Formula; Space group; Method; Result
ThMn2GaSi; I4mm; r²SCAN; "unit cell volume 184.6 Å³; number of formula units Z 2"
half-Heusler MnPtSn; F-43m; GGA-PBEsol; "unit cell volume 229.6 Å³; number of formula units Z 4"
C4H10Br2CuN10; P-1; rVV10; "unit cell volume (Z = 1) 292.6 Å³; volume per atom 10.84 Å³"
ThNi2; P6/mmm; r2SCAN+rVV10; "unit cell volume (3 atoms) 53.65 Å³; volume per atom 17.88 Å³"
SrCaMoO5; P1; HSE; "unit cell volume 130.3 Å³; number of atoms in the cell 8; volume per atom 16.29 Å³"
USbTe; P4/nmm; r²SCAN; unit cell volume (6 atoms) 176.4 Å³
barium aluminum tantalate; P4/mmm; LDA; "unit cell volume (Z = 1) 124.4 Å³; volume per atom 12.44 Å³"
zirconium titanate; P-4m2; GGA-PBE; unit cell volume (6 atoms) 65.18 Å³
RhPS; P213; GGA-PBEsol; "unit cell volume 177.0 Å³; number of atoms in the cell 12"
K2PbZrTe4; P2/m; GGA-PBEsol; unit cell volume (Z = 1) 273.3 Å³
La5As4N; I4; r2SCAN+rVV10; unit cell volume (20 atoms) 549.4 Å³
TmNiB4; Pbam; r²SCAN; "unit cell volume 223.7 Å³; number of atoms in the cell 24"
TaIrB; Pnma; r²SCAN; "unit cell volume 149.8 Å³; number of formula units Z 4"
AgAuI2; C2/c; HSEsol; unit cell volume (16 atoms) 521.9 Å³
SrAu4GaAl8; P4mm; r²SCAN; unit cell volume (Z = 1) 267.3 Å³
CsVTeSe2; P-1; GGA-PBEsol; "unit cell volume 314.0 Å³; number of formula units Z 2; volume per atom 31.40 Å³"
TiGeO3; R-3; rev-vdW-DF2; "unit cell volume (hexagonal axes) 427.2 Å³; number of formula units Z 6; volume per atom 14.24 Å³"
silver tetrabromomercurate; Fmm2; GGA-PBEsol; unit cell volume (Z = 4) 860.2 Å³
Cd6SeTe5; P2/m; r²SCAN; unit cell volume (12 atoms) 332.0 Å³
BaSrCdPBi; Cmc21; r²SCAN; "unit cell volume (20 atoms) 658.5 Å³; volume per atom 32.93 Å³"
YbHg3; P63/mmc; r²SCAN; "unit cell volume (Z = 2) 191.5 Å³; volume per atom 23.94 Å³"
Zn2BiSbO6; R-3; SCAN+rVV10; "unit cell volume (hexagonal axes) 390.9 Å³; number of atoms in the cell 30; volume per atom 13.03 Å³"
YScAlInN4; Pmm2; r²SCAN; "unit cell volume 96.10 Å³; number of atoms in the cell 8"
SrMgZn2HF7; Amm2; r²SCAN; "unit cell volume 306.0 Å³; number of formula units Z 2"
PtAgB; R-3m; r²SCAN; "unit cell volume (hexagonal axes) 248.9 Å³; number of atoms in the cell 18"
Ni6GeS2; I4mm; r²SCAN; "unit cell volume 220.7 Å³; number of atoms in the cell 18"
lithium hexafluorosilicate; P-31m; r2SCAN+rVV10; "unit cell volume (Z = 1) 79.68 Å³; volume per atom 8.853 Å³"
hcp rhenium; P63/mmc; vdW-DF-C09; "unit cell volume 29.24 Å³; number of atoms in the cell 2"
ZrHf4Co; P4/mmm; SevenNet-0 (machine-learned potential); "unit cell volume 121.8 Å³; number of formula units Z 1"
Ti3AlN4; P-43m; GGA-PBEsol; unit cell volume (8 atoms) 92.24 Å³
La3LuO4Cl4; P4mm; HSE; "unit cell volume 226.1 Å³; number of formula units Z 1; volume per atom 18.84 Å³"
EuYIF4; P4/nmm; r²SCAN; "unit cell volume (14 atoms) 283.2 Å³; volume per atom 20.23 Å³"